| compound | space group | system | theory | total energy per atom referenced to zero strain [meV per atom] | mean biaxial stress (tension positive) [GPa] |
|---|---|---|---|---|---|
| LaSF | P4/nmm | -1.5% biaxial strain in the (001) plane | LDA | 4.432 | -2.644 |